DFT results

When NaCd2InS4 (space group Pmn2_1) (wavelength: 213, thickness: 1000, diameter: 30, bias: 2, gap: HSE06, bands: semilocal) is calculated with HSE06, with r2SCAN's spin-orbit correction, the calculated bandgap of the photodiode absorber is 2.61 eV.